Calculations on InSnSbSe (R3m) with r²SCAN+rVV10 (remark: metallic, and in good metals electrons carry most of the heat) yield a bulk over shear modulus of 2.37, a longitudinal sound speed of 3.07 km/s, a transverse sound speed of 1.59 km/s, a mean sound speed of 1.78 km/s, a Debye temperature of 168 K and a minimum lattice thermal conductivity of 0.35 W/(m K).
Calculations on p-type carriers in Ba₃SrO₄ (Pm-3m) with HSE06 + SOC yield a highest power factor over relaxation time (300 K) of 26 ×10¹⁰ W/(m K² s), a highest power factor over relaxation time (600 K) of 65 ×10¹⁰ W/(m K² s) and a highest power factor over relaxation time (900 K) of 100 ×10¹⁰ W/(m K² s).
With DFT-PBEsol, we obtain for Mn_Ni in ScNi₆Si₆ (P-31m) (on 1 of 18 sublattice sites) a density of states within about 0.4 eV of the Fermi level of 0.546 states/eV per atom.
Calculations on Ag₆CoF₁₂ (P-1) with r²SCAN+U yield a site moments (Co) of 3.07 μB.
Calculations on Fe₂Pt (C2/m) with DFT (r2SCAN) yield a mean Bader basin volume (Fe) of 11.0 Å³ and a mean Bader basin volume (Pt) of 17.8 Å³.
Calculations on a (1 0 3)-oriented LiGaPo₂ surface (I-42d) with r²SCAN+rVV10 yield a surface energy of 0.46 J/m².
Calculations on Sr₂CuFeO₃S (P4/nmm) with DFT (r2SCAN) yield a mean Bader basin volume (Sr) of 16.4 Å³, a mean Bader basin volume (Cu) of 12.5 Å³, a mean Bader basin volume (Fe) of 8.3 Å³, a mean Bader basin volume (O) of 13.8 Å³ and a mean Bader basin volume (S) of 23.2 Å³.
With DFT (r2SCAN), we obtain for La₂Pt₄AuSn₃ (P-4m2) an interband ε2 (0.5 eV) of 60, an interband ε2 (0.75 eV) of 43, an interband ε2 (1 eV) of 29, an interband ε2 (1.25 eV) of 21, an interband ε2 (1.5 eV) of 15 and an interband ε2 (2 eV) of 15.
Calculations on ScPt₂Al₄ (R-3m) with DFT (r2SCAN) yield a formation energy of -1.02 eV per atom.
With DFT (r2SCAN), we obtain for GdAsO (Imm2) a volume of 19.1 Å³ per atom.
Calculations on ZrNb3Ga2C2 (P3m1) with DFT (r2SCAN) yield a shear modulus of 108 GPa, a Young's modulus of 268 GPa, a Poisson ratio of 0.25, a density of 7.38 g/cm³, a hydrostatic bulk modulus of 175 GPa and a universal anisotropy index of 0.12.
With r²SCAN with HSE06 band edges, we obtain for N_O in alpha-CaSiO₃ (C2/c) (on the 8f position with (x, y, z) = (0.11, 0.33, 0.12)) (remark: further charges may be stable) a zero phonon line (electron capture at charge 0) of 4.28 eV, a relaxation energy (electron capture at charge 0) of 1.37 eV, a mean phonon energy (electron capture at charge 0) of 79 meV, a lower bound on the Huang Rhys factor (electron capture at charge 0) of 17.3 and an emission peak if radiative (electron capture at charge 0) of 2.91 eV.